DFT results

When CaCdPb (P-62m) is calculated with DFT (r2SCAN), the DOS at the Fermi level (SOC included) is 0.19 per eV per atom.
When Ba8Pt2Ag3 (C2/m) is calculated with DFT (r2SCAN), the DOS at the Fermi level (SOC included) is 0.66 per eV per atom.
When La6AlSb2 (P-62m) is calculated with r2SCAN+rVV10, the DOS at the Fermi level (SOC included) is 0.47 per eV per atom.
We ran DFT (r2SCAN) on RuPt5 (C2/m) and found that its DOS at the Fermi level (SOC included) is 1.38 per eV per atom and its cohesive energy per atom with spin-orbit coupling (SOC) is 5.29 eV atom⁻¹.
When In5Ga2Bi4 (P-1) is calculated with r2SCAN+rVV10, the DOS at the Fermi level (SOC included) is 0.36 per eV per atom.
We ran DFT (r2SCAN) on Sc2Pt4GaGe (Amm2) and found that its DOS at the Fermi level (SOC included) is 0.28 per eV per atom.
We ran r2SCAN+rVV10 on Ca3BiTe4 (I4/mmm) and found that its DOS at the Fermi level (SOC included) is 0.10 per eV per atom.
When YMg2Sb2 (P-3m1) is calculated with r2SCAN+rVV10, the DOS at the Fermi level (SOC included) is 0.34 per eV per atom.